Calculated properties

- potassium cadmium zinc arsenide K2CdZnAs2 (space group #72): r2SCAN+rVV10 Zn–As nearest-neighbor distance 2.62 Å, Cd–As nearest-neighbor distance 2.77 Å, K–As nearest-neighbor distance 3.26 Å
- cesium sodium osmium oxide Cs3NaOs2O8 (space group #164): DFT (r2SCAN) Os–O nearest-neighbor distance 1.77 Å, Na–O nearest-neighbor distance 2.51 Å, Cs–O nearest-neighbor distance 2.93 Å
- francium aluminum bromide FrAlBr4 (space group #62): r2SCAN+rVV10 Al–Br nearest-neighbor distance 2.30 Å, Fr–Br nearest-neighbor distance 3.74 Å
- Ta-Nb-Pt compound Ta2NbPt3 (space group #51): DFT (r2SCAN) nearest-neighbour Pt–Pt distance 2.79 Å, nearest-neighbour Ta–Ta distance 2.79 Å, nearest-neighbour Nb–Nb distance 2.80 Å
- LiLa2Ir4Ge3 (space group P-4m2): DFT (r2SCAN) Ir–Ge nearest-neighbor distance 2.48 Å, Li–Ir nearest-neighbor distance 2.55 Å, La–Ir nearest-neighbor distance 3.15 Å
- HfZrCS (space group P-3m1): DFT (r2SCAN) Hf–C nearest-neighbor distance 2.30 Å, Zr–C nearest-neighbor distance 2.31 Å, Hf–S nearest-neighbor distance 2.65 Å
- Mg-Zr-Co-Rh compound MgZrCoRh (space group #99): DFT (r2SCAN) Zr–Co nearest-neighbor distance 2.70 Å, Mg–Co nearest-neighbor distance 2.74 Å, Zr–Rh nearest-neighbor distance 2.76 Å
- palladium platinum germanide Pd2Pt3Ge2 (space group #12): DFT (r2SCAN) Pt–Ge nearest-neighbor distance 2.51 Å, Pd–Ge nearest-neighbor distance 2.54 Å
- CsBa2At5 (space group Immm): r2SCAN+rVV10 Ba–At nearest-neighbor distance 3.43 Å, Cs–At nearest-neighbor distance 4.23 Å
- manganese aluminum germanide Mn4AlGe (space group #26): DFT (r2SCAN) Mn–Al nearest-neighbor distance 2.58 Å, Mn–Ge nearest-neighbor distance 2.65 Å
- Sr-Mg-Ga compound Sr4MgGa2 (space group #166): DFT (r2SCAN) Sr–Ga nearest-neighbor distance 3.32 Å, Sr–Mg nearest-neighbor distance 3.46 Å
- barium thorium selenide Ba3ThSe7 (space group #44): r2SCAN+rVV10 nearest-neighbour Se–Se distance 2.38 Å, Th–Se nearest-neighbor distance 2.94 Å, Ba–Se nearest-neighbor distance 3.28 Å
- Ca2GaPSb (space group #11): r2SCAN+rVV10 Ga–P nearest-neighbor distance 2.28 Å, Ga–Sb nearest-neighbor distance 2.66 Å, Ca–P nearest-neighbor distance 2.79 Å
- magnesium rhodium boride Mg8Rh4B (space group #227): DFT (r2SCAN) Rh–B nearest-neighbor distance 2.01 Å, Mg–B nearest-neighbor distance 2.63 Å, Mg–Rh nearest-neighbor distance 2.71 Å
- Mg-Ni-Cu compound Mg4NiCu3 (space group #123): DFT (r2SCAN) Mg–Cu nearest-neighbor distance 2.66 Å, Mg–Ni nearest-neighbor distance 2.66 Å
- NaPbYCl6 (space group P-31c): r2SCAN+rVV10 Y–Cl nearest-neighbor distance 2.64 Å, Na–Cl nearest-neighbor distance 2.75 Å, Pb–Cl nearest-neighbor distance 2.89 Å
- AsK2S4Sr (space group #1): r2SCAN+rVV10 As–S nearest-neighbor distance 2.16 Å, Sr–S nearest-neighbor distance 2.83 Å, K–S nearest-neighbor distance 3.04 Å
- Cl6CsHOs (space group #2): r2SCAN+rVV10 H–Cl nearest-neighbor distance 1.56 Å, Os–Cl nearest-neighbor distance 2.32 Å, Cs–Cl nearest-neighbor distance 3.52 Å
- YNiBi (space group P63mc): DFT (r2SCAN) Ni–Bi nearest-neighbor distance 2.73 Å, Y–Ni nearest-neighbor distance 2.81 Å
- Zr-Ta-W compound ZrTa2W (space group #123): DFT (r2SCAN) Ta–W nearest-neighbor distance 2.78 Å, Zr–Ta nearest-neighbor distance 3.02 Å
- V-Fe-Ir-Al compound VFeIrAl (space group #216): DFT (r2SCAN) Fe–Al nearest-neighbor distance 2.57 Å, V–Ir nearest-neighbor distance 2.57 Å
- LaFe9Ge4 (space group I4/mcm): DFT (r2SCAN) nearest-neighbour Fe–Fe distance 2.47 Å, Fe–Ge nearest-neighbor distance 2.49 Å, La–Ge nearest-neighbor distance 3.37 Å
- MoCl2 (space group Cmce): r2SCAN+U+rVV10 Mo–Cl nearest-neighbor distance 2.37 Å
- HfZr7 (space group Immm): DFT (r2SCAN) nearest-neighbour Zr–Zr distance 2.91 Å, nearest-neighbour Hf–Hf distance 3.14 Å